When Zn2Ni3B [C2/m] is calculated with r2SCAN (remark: metallic, and in good metals electrons carry most of the heat), the Pugh's ratio B/G is 2.54, the vl is 5.75 km s⁻¹, the transverse acoustic velocity is 2.92 km s⁻¹, the mean sound speed is 3.27 km s⁻¹, the Debye temperature is 447 K and the amorphous limit of the lattice thermal conductivity is 1.4 W/m·K.
We ran r2SCAN on CoTi4Si [P4/mcc] and found that its formation energy per atom is -0.40 eV per atom.
We ran r2SCAN on Al2La4O [I4/mmm] (+1.2% shear strain between [110] and [001]) and found that its theoretical bandgap is 0.00 eV.
We ran r2SCAN on TiNa4S4 [P-42_1c] and found that its average atomic basin volume of sodium from Bader analysis is 10.1 Å³, its average atomic basin volume of titanium from Bader analysis is 10.2 Å³ and its average atomic basin volume of sulfur from Bader analysis is 38.8 Å³.
When Pd5TlAs [P4/mmm] is calculated with r2SCAN, the ħω_p,a is 3.0 eV and the c-axis plasma frequency is 3.5 eV.
We ran r2SCAN on La2NiAl10 [I4/mmm] and found that its unscreened Drude plasma energy is 3.35 eV, its minimum unscreened ħω_p over polarizations is 2.32 eV, its energy of the lowest-lying plasmon is 14.11 eV, its plasmonic FOM (−Re ε/Im ε) at 633 nm is 0.11, its solar absorptance at zero transmittance is 38 % and its daylight transmittance of a 10 nm film is 17 %.
We ran PBEsol on InSb2Se [P-1] (remark: without LO-TO splitting) and found that its highest phonon wavenumber at q = 0 (without LO–TO splitting) is 194 cm^-1.
We ran r2SCANh on rhombohedral FeBiO3 [R3c] and found that its theoretical bandgap is 3.17 eV.